crystal  space group  case  functional  remark  result
Ba$_2$NbOS$_3$  Immm, #71  -  r²SCAN  -  volume 23.3 Å3/atom
delafossite AgScO$_2$  -  -  r2SCANh  -  static dielectric constant 11.5
Zr$_2$Pt$_3$NiSi$_4$  P$\bar{4}$m2, #115  neutral vacancy on the Ni sublattice (V$_{\mathrm{Ni}}$), 40-atom cell, from the pure elements  PBEsol  -  E$_f$ 1.68 eV
WCoPt  Imm2, #44  -  mBEEF  doubtful: it includes the strain energy of another functional's geometry  formation energy -0.13 eV/atom
B$_5$P$_3$NSb  R3m, #160  -  r²SCAN  -  volume 11.8 Å3/atom
SiGe  Pmma, #51  -  r²SCAN  -  mass per unit volume 3.920 g cm⁻³; mean nearest-neighbor separation 2.385 Å; unit-cell parameter a 3.921 Å; unit-cell edge length b 3.926 Å; cell length c 5.544 Å; minimum nearest-neighbour distance for Si 2.368 Å
PdAu$_6$Zn$_5$  Cmmm, #65  -  r²SCAN  -  volume 15.8 Å3/atom
Cs$_2$LiVS$_4$  Fddd, #70  negative charge carriers (e⁻)  r2SCAN+SOC  -  600 K Seebeck coefficient when doped to 1e+18 carriers per cubic centimeter -670 μV/K; 600 K Seebeck coefficient when doped to 1e+19 carriers per cubic centimeter -472 μV/K; 600 K Seebeck coefficient when doped to 1e+20 carriers per cubic centimeter -279 μV/K; 600 K Seebeck coefficient when doped to 1e+21 carriers per cubic centimeter -123 μV/K
ScYO$_3$  R$\bar{3}$, #148  -  HSE06+BSE  -  exciton binding energy (lowest direct state) 0.812 eV; photon energy of the first optically allowed exciton resonance 5.503 eV; RI at 589 nm (incl. excitons) 2.154
Nb$_2$Al$_{0.75}$Ga$_{0.25}$C  P6$_3$/mmc, #194  configurationally random alloy  r²SCAN  -  enthalpy of mixing 2.5 meV atom⁻¹; interaction parameter Ω 0.053 eV per shared site; mass per unit volume 6.73 g cm⁻³; (V − V$_{Vegard}$)/V$_{Vegard}$ 0.0 %
Zn3SeS2  Cc  Li on Zn's site, site 4a at 0.02 0.24 0.5, in the growth that favours it most  r2SCAN with HSE06 band edges  -  charge-state +1 formation energy (E$_F$ at the VB maximum) 1.79 eV; charge-state 0 formation energy (E$_F$ at the VB maximum) 1.34 eV; charge-state -1 formation energy (E$_F$ at the VB maximum) 1.43 eV
AgFe$_2$GaTe$_4$  Aem2, #39  -  r²SCAN  not the ground state  average DOS within approximately ±0.4 eV of the Fermi level 0.442 states/eV per atom; spin polarisation in the vicinity of the Fermi level -54.82 %; largest local magnetic moment (spin contribution) 3.296 μ_B
Ca$_2$Fe$_2$N$_3$(111) surface  C2/m, #12  -  r²SCAN  -  γ$_{surf}$ 1.13 J/m^2
amorphous AlN  -  Cl on N's site, mean over sites  r²SCAN  the same calculation in HSE06 failed its lab check in oxides; a learned potential made the glass  (2+/+) thermodynamic transition level above the valence band edge 1.75 eV; (+/0) thermodynamic transition level above the valence band edge 1.73 eV; (2+/0) thermodynamic transition level above the valence band edge 1.74 eV
VCoSi  R-3m  -  PBEsol  -  minimum optical phonon frequency ω$_{min}$ at the Γ point (imaginary modes negative) 187.1 1/cm
La$_6$Ti$_3$O$_5$Se$_9$  C2/m, #12  -  HSE06  -  magnitude of the largest Ti magnetic moment within atomic spheres 0.64 μ_B